{"formula": "ordered Ba2.5Ca0.5Mg2", "sg": "No. 123", "case": "(101) facet, thickness t = 16.7 Å", "xc": "r²SCAN", "density of states within about 0.2 eV of the Fermi level [states/eV per atom]": 1.153}